{"formula": "BaAl2(P2O7)2", "sg": "P-1", "case": "oxygen-site carbon, Wyck. 2i, x/a = 0.23, y/b = 0.64, z/c = 0.98", "xc": "r2SCAN with HSE06 band edges", "ZPL position for electron capture by a center of charge +1 [eV]": 3.83, "relaxation energy for electron capture in charge state +1 [eV]": 1.44, "mean phonon energy of the q → q − 1 electron-capture transition with q = +1 [meV]": 97, "Huang–Rhys factor S (lower bound, electron capture, q = +1)": 14.9, "classical electron capture barrier for charge state +1 [eV]": 1.00, "luminescence band maximum for radiative capture of an electron by the defect with charge +1 [eV]": 2.40}
{"formula": "Hf7ZrO16", "sg": "P-1", "case": "N on O's site, site 2i at 0.39 0.85 0.98", "xc": "r2SCAN with HSE06 band edges", "remark": "further charges may be stable", "ZPL position for electron capture by a center of charge 0 [eV]": 4.12, "relaxation energy for electron capture in charge state 0 [eV]": 1.27, "mean phonon energy of the q → q − 1 electron-capture transition with q = 0 [meV]": 53, "Huang–Rhys factor S (lower bound, electron capture, q = 0)": 24.0, "luminescence band maximum for radiative capture of an electron by the defect with charge 0 [eV]": 2.84}
{"formula": "indium vanadate-V", "case": "indium-site cobalt", "xc": "r2SCAN with HSE06 band edges", "remark": "further charges may be stable", "zero-phonon line energy E_ZPL for capture of a hole by the defect with charge -1 [eV]": 1.78, "Franck-Condon shift d_FC for capture of a hole by a center of charge -1 [eV]": 0.54, "mean energy of the phonons coupled to hole capture by a centre of charge -1 [meV]": 66, "lower limit on the Huang–Rhys factor for hole capture by a center of charge -1": 8.3, "vertical emission energy for radiative hole capture by the -1 state [eV]": 1.24}
{"formula": "Bi2WO4(TeO3)2", "sg": "C2/c", "case": "oxygen-site nitrogen, at (0.22, -0.0, 0.45), Wyckoff 8f", "xc": "r2SCAN+rVV10 with HSE06 band edges", "ZPL position for electron capture by a center of charge 0 [eV]": 2.77}
{"formula": "ordered In0.5Al0.5Sb", "sg": "I-42d", "case": "indium-site iron", "xc": "r2SCAN+rVV10 with HSE06 band edges", "ZPL position for electron capture by a center of charge 0 [eV]": 0.82, "relaxation energy for electron capture in charge state 0 [eV]": 0.07, "luminescence band maximum for radiative capture of an electron by the defect with charge 0 [eV]": 0.75, "full width at half maximum of the emission band at room temperature for electron capture at charge 0 [eV]": 0.14}
{"formula": "Nb2P4O15", "sg": "P21", "case": "oxygen-site fluorine, 2a (0.16, 0.21, 0.32)", "xc": "r2SCAN with HSE06 band edges", "remark": "further charges may be stable", "zero-phonon line energy E_ZPL for capture of a hole by the defect with charge 0 [eV]": 3.88, "Franck-Condon shift d_FC for capture of a hole by a center of charge 0 [eV]": 1.06, "mean energy of the phonons coupled to hole capture by a centre of charge 0 [meV]": 110, "lower limit on the Huang–Rhys factor for hole capture by a center of charge 0": 9.6, "vertical emission energy for radiative hole capture by the 0 state [eV]": 2.82}
{"formula": "Y3CuGeSe7", "sg": "P63", "case": "yttrium-site zirconium", "xc": "r2SCAN with HSE06 band edges", "zero-phonon line energy E_ZPL for capture of a hole by the defect with charge 0 [eV]": 1.65, "Franck-Condon shift d_FC for capture of a hole by a center of charge 0 [eV]": 0.24, "mean energy of the phonons coupled to hole capture by a centre of charge 0 [meV]": 19, "lower limit on the Huang–Rhys factor for hole capture by a center of charge 0": 12.3, "classical barrier for nonradiative hole capture in charge state 0 [eV]": 2.10, "vertical emission energy for radiative hole capture by the 0 state [eV]": 1.41}
{"formula": "AgHg2BS4", "sg": "Pmn21", "case": "S on Hg's site", "xc": "r2SCAN with HSE06 band edges", "remark": "further charges may be stable", "ZPL position for electron capture by a center of charge +1 [eV]": 0.92, "relaxation energy for electron capture in charge state +1 [eV]": 0.52, "mean phonon energy of the q → q − 1 electron-capture transition with q = +1 [meV]": 28, "classical electron capture barrier for charge state +1 [eV]": 0.08}
{"formula": "Al2SiO5", "sg": "Pnnm", "case": "N on O's site, site 4g at 0.42 0.64 0", "xc": "r2SCAN with HSE06 band edges", "remark": "further charges may be stable", "ZPL position for electron capture by a center of charge 0 [eV]": 4.02, "relaxation energy for electron capture in charge state 0 [eV]": 1.44, "mean phonon energy of the q → q − 1 electron-capture transition with q = 0 [meV]": 86, "Huang–Rhys factor S (lower bound, electron capture, q = 0)": 16.9, "classical electron capture barrier for charge state 0 [eV]": 1.15, "luminescence band maximum for radiative capture of an electron by the defect with charge 0 [eV]": 2.58}
{"formula": "Pb2ZrTiO6", "sg": "R3m", "case": "interstitial Cu", "xc": "DD-RSH-CAM", "zero-phonon line energy E_ZPL for capture of a hole by the defect with charge +1 [eV]": 3.01, "Franck-Condon shift d_FC for capture of a hole by a center of charge +1 [eV]": 1.37, "vertical emission energy for radiative hole capture by the +1 state [eV]": 1.64, "emission bandwidth at room temperature for hole capture by a center of charge +1 [eV]": 0.72}
{"formula": "AuPS4", "sg": "P-1", "case": "sulfur-site bromine, Wyck. 2i, x/a = 0.33, y/b = 0.97, z/c = 0.83", "xc": "r2SCAN+rVV10 with HSE06 band edges", "ZPL position for electron capture by a center of charge +1 [eV]": 1.08, "relaxation energy for electron capture in charge state +1 [eV]": 0.44, "mean phonon energy of the q → q − 1 electron-capture transition with q = +1 [meV]": 29, "Huang–Rhys factor S (lower bound, electron capture, q = +1)": 15.5, "classical electron capture barrier for charge state +1 [eV]": 0.23, "luminescence band maximum for radiative capture of an electron by the defect with charge +1 [eV]": 0.64}
{"formula": "skippenite (Bi2TeSe2)", "sg": "R-3m", "case": "F on Te's site", "xc": "r2SCAN+rVV10 with HSE06 band edges", "zero-phonon line energy E_ZPL for capture of a hole by the defect with charge -1 [eV]": 0.65, "Franck-Condon shift d_FC for capture of a hole by a center of charge -1 [eV]": 0.35, "mean energy of the phonons coupled to hole capture by a centre of charge -1 [meV]": 12, "lower limit on the Huang–Rhys factor for hole capture by a center of charge -1": 28.9, "classical barrier for nonradiative hole capture in charge state -1 [eV]": 0.07}